Formula & Space group & Theory & Remark & Result \\
\hline
Ra$_3$BaI$_8$ & Pm$\bar{3}$m, #221 & r2SCAN+rVV10 & - & total spin moment 0.00 μB/formula unit \\
PdAuBr$_4$ & P$\bar{1}$, #2 & r2SCAN+rVV10 & - & magnetic moment 0.00 μB/formula unit \\
La$_5$V$_3$O$_7$Se$_6$ & Pmmn, #59 & r2SCAN meta-GGA & - & magnetic moment 4.00 μB/formula unit \\
VMo$_2$S$_5$Se & P3m1, #156 & DFT (PBEsol) & another spin order may be lower & magnetic moment 0.71 μB/formula unit \\
MoAu$_6$Zn & P4/mmm, #123 & AM05 & doubtful: a missing or small moment may come from starting with too little spin, or none & net moment per formula unit 0.00 μB \\
CaHf$_5$Pd & P2/m, #10 & r2SCAN meta-GGA & - & net moment 0.00 μB/formula unit \\
TiVO4 & Cmmm & HSE06 hybrid DFT & - & total magnetic moment per formula unit 1.00 μB \\
LiSc2NiSi2 & P-62m & r2SCAN meta-GGA & the magnetic order is undecided & net moment per formula unit 0.45 μB \\
antiperovskite MgCo$_3$C & - & DFT (PBEsol) & - & magnetic moment 1.02 μB per formula unit \\
Hf11Sn2N10 & P-3m1 & r2SCAN meta-GGA & - & magnetic moment 0.00 μB per formula unit \\
YHgCd$_2$ & Cmcm, #63 & r2SCAN meta-GGA & - & net magnetisation 0.00 μB per formula unit \\
BaMn$_2$OTe$_2$ & Imm2, #44 & r2SCAN meta-GGA & - & total spin moment per formula unit 0.00 μB \\
LaScGa & Pnma, #62 & r2SCAN meta-GGA & - & magnetic moment per formula unit 0.00 μB \\
NiPtAu2 & P-6m2 & DFT (PBE) & - & magnetic moment 0.34 μB per formula unit \\
Ti$_2$VPt$_5$ & P4/mmm, #123 & r2SCAN meta-GGA & - & net magnetic moment 0.00 μB/formula unit \\
Li5Ba4B30 & P4/m & DFT (PBEsol) & the magnetic order is undecided & total spin moment 0.00 μB/formula unit \\